formula	space group	case	method	remark	result	experiment
Mg₂CuAu₄	I4/mmm, No. 139	-	r2SCAN	-	absolute value of the nuclear quadrupole coupling constant of copper 12.1 MHz; highest pure quadrupole resonance frequency of copper 6.07 MHz	-
C₈H₅MnO₃	P2₁/c, No. 14	-	r2SCAN+rVV10	-	electron density-of-states effective mass 7.9 m_e; effective DOS Nc (T = 300 K) 5.6e+20 per cm³; energy separation to the next conduction band 0.00 eV; mh* 19 m_e; m*_DOS,h 14 m_e; Nv at room temperature 1.3e+21 per cm³	-
Na₃Ag₂HP₄O₁₄	P-1, No. 2	-	r2SCAN	-	electron density-of-states effective mass 14 m_e; effective DOS Nc (T = 300 K) 1.3e+21 per cm³; energy distance to the next-lowest conduction band with the same spin orientation 0.00 eV; mh* 25 m_e; m*_DOS,h 17 m_e; Nv at room temperature 1.7e+21 per cm³	-
Cu3Nb(PO4)4	Pm	-	r2SCAN	-	elastic stiffness constant C44 43.1 GPa; elastic stiffness constant C55 40.1 GPa; elastic stiffness constant C66 20.9 GPa; elastic stiffness constant C15 1.3 GPa; elastic stiffness constant C25 3.6 GPa; elastic stiffness constant C35 9.4 GPa	-
Ag₂SeO₃	P2₁/c, No. 14	-	r2SCAN	-	shear modulus G 8.4 GPa; E-modulus 23.7 GPa; Poisson's coefficient ν 0.41; calculated density 6.53 g/cm³; B 44.6 GPa; universal elastic anisotropy index 0.95	density 5.93 g/cm³ (298 K)
Sr₂PtGeN	P2₁/m, No. 11	-	HSE06	-	calculated Eg (with SOC) 0.00 eV	-
RbK₃Na₂As₂	P3m1, No. 156	-	r2SCAN+rVV10	-	mh* (ab plane) 2.4 m_e; hole effective mass along the c axis 4.3 m_e	-
LiTlSnSe2	C2/m	-	r2SCAN+rVV10	-	electron effective mass m* 0.31 m_e	-
ScTaIr2Sb2	Pmn21	-	r2SCAN	-	Sb 5s PDOS per atom integrated over occupied states 1.5; DOS-weighted average of E − E_VBM over occupied Sb 5s states -10.45 eV; Sb 5p PDOS per atom integrated over occupied states 3.6; DOS-weighted average of E − E_VBM over occupied Sb 5p states -4.00 eV	-
Ba₂ZnGa₄Ge₃	P-4m2, No. 115	-	r2SCAN	-	(ρλ)_max (worst transport axis) 198 ×10⁻¹⁶ Ω m²	-
Bi4GeS4	P-3m1	-	r2SCAN+D4	-	calculated E_gap 0.00 eV	-
C₁₄H₈MnN₈	C2/c, No. 15	-	r2SCAN+rVV10	-	Weiss constant θ -9.4 K	-
HfCd	P4/nmm	-	LDA	doubtful: it includes the strain energy of another functional's geometry	formation energy per atom -0.12 eV/atom	-
NbRh	P4/mmm, No. 123	biaxially strained by +0.8% in the (100) plane	LDA	-	lowest zone-centre optic mode frequency (negative when imaginary) 157.6 1/cm	-
Ti2MoAl5	Pmmm	-	SCAN	-	mean atomic volume 15.5 Å³/atom	-
Li2BaMnV2O8	P-3	-	r2SCAN+U	-	elastic stiffness constant C15 -5.2 GPa	-